Q: What does r2SCAN meta-GGA give for Sr2Pd3Ge4Si in P-4m2?
A: The imaginary part of the interband dielectric function at 3 eV is 9.1 and the imaginary part of the interband dielectric function at 5 eV is 7.3.

Q: What does r2SCAN meta-GGA give for TiPtCu in Cmcm?
A: The imaginary part of the interband dielectric function at 3 eV is 22 and the imaginary part of the interband dielectric function at 5 eV is 9.5.